Computed values

r2SCAN meta-GGA predicts that CeCr2Al20 (Fd-3m, cubic) has a magnetic moment on the cerium atom of -0.16 μB and a magnetic moment on the chromium atom of 1.78 μB. r²SCAN+rVV10 gives Bi6WO12 (R-3) (at 300 K) a κ_L along a of 1.8 W/m-K, a lattice contribution to the b-axis thermal conductivity of 1.8 W/m-K and a κ_ph ∥ c of 2.6 W/m-K. r2SCAN meta-GGA predicts that half-Heusler LuNiBi has a volume per atom of 21.4 Å³ per atom. rev-vdW-DF2 gives antifluorite Rb2O an E_form of -1.07 eV/atom. In the lab, it shows a formation enthalpy of -339 kJ/mol (298 K). r²SCAN+rVV10 gives K3Ac2PuSe6 (C2/m) a volume per atom of 32.7 Å³ per atom. r²SCAN+rVV10 gives Ni3Se2(01-12)/SrBiO3(010) a minimum distance across the interface d_min of 1.82 Å and an interface dipole potential step ΔV of 0.190 eV. r2SCAN meta-GGA predicts that Sc3Ni2Hg (P4/mmm, tetragonal) (constrained to the Sc3Ni2Zn lattice) has an electronic density of states near the Fermi level (within about 0.2 eV) of 0.656 states/eV per atom. r2SCAN meta-GGA predicts that YScIr2Ga4 (Amm2, orthorhombic) has a shear elastic modulus of 38.7 GPa, a Young's modulus E of 105 GPa, a negative ratio of transverse to axial strain of 0.35, a ρ of 9.47 g/cc, a B of 114 GPa and an A^U of 2.8.